When 1L-HfSe2/Ti (11-20) is calculated with r2SCAN+rVV10 (remark: the sheet didn't stay whole), the ideal work of separation (unrelaxed) is 2.71 J/m², the out-of-plane spacing between the 2D layer and the electrode is 1.71 Å, the contact work function is 3.25 eV and the vacuum level (VL) shift due to the added sheet is 1.55 eV.
We ran r2SCAN+rVV10 on 1L-HfSe2/Al (110) and found that its ideal work of separation (unrelaxed) is 0.638 J/m², its out-of-plane spacing between the 2D layer and the electrode is 2.58 Å and its contact work function is 4.09 eV.
When 1L-SnS/IrO2 (110) is calculated with r2SCAN+rVV10 (remark: the sheet didn't stay whole), the ideal work of separation (unrelaxed) is 2.60 J/m², the out-of-plane spacing between the 2D layer and the electrode is 1.53 Å, the contact work function is 6.08 eV and the vacuum level (VL) shift due to the added sheet is -1.81 eV.
We ran r2SCAN+rVV10 on 1L-PdS2/Pt (110) (remark: the sheet didn't stay whole) and found that its ideal work of separation (unrelaxed) is 2.07 J/m², its out-of-plane spacing between the 2D layer and the electrode is 2.04 Å, its contact work function is 5.38 eV and its vacuum level (VL) shift due to the added sheet is -0.412 eV.
We ran r2SCAN+rVV10 on 1L-ZrSe3/TiC (100) and found that its ideal work of separation (unrelaxed) is 0.571 J/m², its out-of-plane spacing between the 2D layer and the electrode is 3.14 Å, its contact work function is 4.60 eV and its vacuum level (VL) shift due to the added sheet is 0.608 eV.
We ran r2SCAN+rVV10 on 1L-Bi2Te3/RhTe2 and found that its ideal work of separation (unrelaxed) is 0.320 J/m², its out-of-plane spacing between the 2D layer and the electrode is 3.27 Å and its contact work function is 5.20 eV.
When monolayer antimonene on PtTe is calculated with r2SCAN+rVV10, the ideal work of separation (unrelaxed) is 0.400 J/m², the out-of-plane spacing between the 2D layer and the electrode is 3.12 Å, the contact work function is 4.76 eV and the vacuum level (VL) shift due to the added sheet is -0.225 eV.
We ran r2SCAN+rVV10 on 1L-WSe2/Nb (100) and found that its ideal work of separation (unrelaxed) is 1.432 J/m², its out-of-plane spacing between the 2D layer and the electrode is 2.346 Å, its contact work function is 3.644 eV and its vacuum level (VL) shift due to the added sheet is 0.402 eV.
When 1L-PdSe2/Ca2N is calculated with r2SCAN+rVV10 (remark: the sheet didn't stay whole), the ideal work of separation (unrelaxed) is 2.57 J/m², the out-of-plane spacing between the 2D layer and the electrode is 2.46 Å, the contact work function is 3.59 eV and the vacuum level (VL) shift due to the added sheet is 1.26 eV.
When monolayer SnO on ZrTe2 is calculated with r2SCAN+rVV10, the ideal work of separation (unrelaxed) is 0.218 J/m², the out-of-plane spacing between the 2D layer and the electrode is 3.69 Å, the contact work function is 5.02 eV and the vacuum level (VL) shift due to the added sheet is -0.183 eV.
When 1L-MoSSe (S side down)/In (001) is calculated with r2SCAN+rVV10, the ideal work of separation (unrelaxed) is 0.445 J/m², the out-of-plane spacing between the 2D layer and the electrode is 3.066 Å, the contact work function is 4.087 eV and the vacuum level (VL) shift due to the added sheet is -0.099 eV.
When 1L-WSe2/Al (100) is calculated with r2SCAN+rVV10, the ideal work of separation (unrelaxed) is 0.376 J/m², the out-of-plane spacing between the 2D layer and the electrode is 3.35 Å, the contact work function is 4.37 eV and the vacuum level (VL) shift due to the added sheet is -0.0293 eV.
We ran r2SCAN+rVV10 on 1L-ZrSe3/Cu3Au (111) (remark: the sheet didn't stay whole) and found that its ideal work of separation (unrelaxed) is 1.420 J/m², its out-of-plane spacing between the 2D layer and the electrode is 2.40 Å, its contact work function is 4.808 eV and its vacuum level (VL) shift due to the added sheet is 0.078 eV.
When 1L-PtS2/NbC (100) is calculated with r2SCAN+rVV10, the ideal work of separation (unrelaxed) is 1.19 J/m², the out-of-plane spacing between the 2D layer and the electrode is 2.64 Å, the contact work function is 3.70 eV and the vacuum level (VL) shift due to the added sheet is 1.24 eV.
When 1L-SnS2/V (100) is calculated with r2SCAN+rVV10 (remark: the sheet didn't stay whole), the ideal work of separation (unrelaxed) is 9.125 J/m², the out-of-plane spacing between the 2D layer and the electrode is 1.12 Å, the contact work function is 3.879 eV and the vacuum level (VL) shift due to the added sheet is 1.878 eV.
When 1L-BiOBr/In (001) is calculated with r2SCAN+rVV10, the ideal work of separation (unrelaxed) is 0.266 J/m², the out-of-plane spacing between the 2D layer and the electrode is 3.40 Å, the contact work function is 4.077 eV and the vacuum level (VL) shift due to the added sheet is 0.392 eV.
When 1L-α-In2Se3 (octahedral In down)/Ni (111) is calculated with r2SCAN+rVV10 (remark: the sheet didn't stay whole), the ideal work of separation (unrelaxed) is 1.968 J/m², the out-of-plane spacing between the 2D layer and the electrode is 1.995 Å, the contact work function is 4.991 eV and the vacuum level (VL) shift due to the added sheet is -0.883 eV.
When 1L-α-In2Se3 (octahedral In down)/Cr (100) is calculated with r2SCAN+rVV10 (remark: the sheet didn't stay whole), the ideal work of separation (unrelaxed) is 6.128 J/m², the out-of-plane spacing between the 2D layer and the electrode is 1.506 Å, the contact work function is 4.171 eV and the vacuum level (VL) shift due to the added sheet is 0.259 eV.
When 1L-PtS2/Cu (100) is calculated with r2SCAN+rVV10, the ideal work of separation (unrelaxed) is 1.34 J/m², the out-of-plane spacing between the 2D layer and the electrode is 2.07 Å and the contact work function is 4.65 eV.
We ran r2SCAN+rVV10 on 1L-MoS2/Ir (100) and found that its ideal work of separation (unrelaxed) is 1.87 J/m², its out-of-plane spacing between the 2D layer and the electrode is 2.22 Å, its contact work function is 5.76 eV and its vacuum level (VL) shift due to the added sheet is -0.760 eV.
We ran r2SCAN+rVV10 on 1L-MoSSe (Se side down)/Nb (110) and found that its ideal work of separation (unrelaxed) is 1.70 J/m², its out-of-plane spacing between the 2D layer and the electrode is 2.40 Å, its contact work function is 4.72 eV and its vacuum level (VL) shift due to the added sheet is 0.450 eV.
When monolayer ZrS2 on Au(100) is calculated with r2SCAN+rVV10, the ideal work of separation (unrelaxed) is 0.715 J/m², the out-of-plane spacing between the 2D layer and the electrode is 2.538 Å, the contact work function is 5.170 eV and the vacuum level (VL) shift due to the added sheet is 0.134 eV.
We ran r2SCAN+rVV10 on monolayer GeSe on Cr(110) (remark: the sheet didn't stay whole) and found that its ideal work of separation (unrelaxed) is 4.40 J/m², its out-of-plane spacing between the 2D layer and the electrode is 1.98 Å, its contact work function is 4.95 eV and its vacuum level (VL) shift due to the added sheet is -0.455 eV.